Computed values

When silver zinc gallium selenide (AgZnGaSe₃) [I4̄2d] is calculated with a learned potential, harmonic, at constant volume, without any electrons' part, on a structure that the potential relaxed and DFT didn't, the lattice specific heat C_v at 298 K (harmonic phonons, ML potential) is 141.6 J/(mol K).
We ran PET-MAD, harmonic, at constant volume, on a structure that the potential relaxed and DFT didn't on molybdenum gold phosphide (MoAu₅P₄) [P1̄] and found that its lattice specific heat C_v at 298 K (harmonic phonons, ML potential) is 226 J/(mol K).